{"formula": "hafnium germanate (1 0 0)", "sg": "P4/nbm", "case": "12.7 Å slab", "xc": "DFT-LDA", "remark": "doubtful: it includes the strain energy of another functional's geometry", "E_surf [J/m2]": 1.45}
{"formula": "indium bismuth telluride In5Bi2Te", "sg": "I4/mcm", "case": "(0 0 1)-oriented surface", "xc": "r2SCAN+rVV10", "E_surf [J/m2]": 0.49}